DFT results

SrCo₃(P₂O₇)₂ (P2₁/c)
functional: r2SCAN+U
elastic stiffness C46: -5.6 GPa